{"formula": "TiO(SO4) (titanyl sulfate)", "sg": "#15", "xc": "r²SCAN", "magnetic moment [μB/atom]": 0.00}
{"formula": "B19 AuTi", "sg": "#51", "xc": "rMS-RPBEl", "magnetic moment [μB/atom]": 0.53}
{"formula": "C10H8CuN2O6V2", "sg": "#2", "xc": "r2SCAN+rVV10", "magnetic moment [μB/atom]": 0.03}
{"formula": "MnPaAsO", "sg": "#129", "xc": "r²SCAN", "magnetic moment [μB/atom]": 0.75}
{"formula": "NiPbSr3O6", "sg": "#167", "xc": "r2SCAN+U", "magnetic moment [μB/atom]": 0.00}
{"formula": "SnFeNa2S4", "sg": "#82", "xc": "r2SCAN+rVV10", "magnetic moment [μB/atom]": 0.50}
{"formula": "calcite-type manganese carbonate", "xc": "r2SCAN+U", "magnetic moment [μB/atom]": 0.00}
{"formula": "TcI2F2", "sg": "#71", "xc": "r2SCAN+rVV10", "magnetic moment [μB/atom]": 0.00}
{"formula": "CuNaK2Cl5", "sg": "#36", "xc": "r2SCAN+U+rVV10", "magnetic moment [μB/atom]": 0.00}
{"formula": "Mn5V6Ge", "sg": "#71", "xc": "r²SCAN", "magnetic moment [μB/atom]": 0.04}
{"formula": "CoIr3", "sg": "#139", "case": "-2% uniaxial deformation along [001]", "xc": "r²SCAN", "magnetic moment [μB/atom]": 0.66}
{"formula": "Bi3In4Te", "sg": "#99", "xc": "r2SCAN+rVV10", "magnetic moment [μB/atom]": 0.00}
{"formula": "Mn5Ba6O15", "sg": "#155", "xc": "r2SCAN+U", "magnetic moment [μB/atom]": 0.00}
{"formula": "Cd2RuSb", "sg": "#136", "xc": "r²SCAN", "magnetic moment [μB/atom]": 0.00}
{"formula": "V2O5 (vanadium pentoxide)", "sg": "#62", "xc": "r2SCAN+rVV10", "magnetic moment [μB/atom]": 0.00}
{"formula": "V3KO7", "sg": "#12", "xc": "r2SCAN+U", "magnetic moment [μB/atom]": 0.18}
{"formula": "Cu2AgAsO4", "sg": "#2", "xc": "r2SCAN+rVV10", "magnetic moment [μB/atom]": 0.01}
{"formula": "CrAl8", "sg": "I4/mmm", "xc": "r²SCAN", "magnetic moment [μB/atom]": 0.36}
{"formula": "CuMgSe2O6", "sg": "#12", "xc": "r2SCAN+U", "magnetic moment [μB/atom]": 0.00}
{"formula": "W8Ge", "sg": "#148", "xc": "r²SCAN", "magnetic moment [μB/atom]": 0.00}
{"formula": "spinel ZnGa2O4", "sg": "Fd-3m", "xc": "HSEsol", "magnetic moment [μB/atom]": 0.00}
{"formula": "TcMo3C2", "sg": "#7", "xc": "r²SCAN", "magnetic moment [μB/atom]": 0.00}
{"formula": "HgNiPt4", "sg": "#123", "xc": "GAM", "remark": "doubtful", "magnetic moment [μB/atom]": 0.29}
{"formula": "Hf3O5", "sg": "P21", "xc": "r²SCAN", "magnetic moment [μB/atom]": 0.00}